formula, symmetry, method, cell volume V (12 atoms) [Å³]
MoNAs, Cmc21, HSE06, 147.9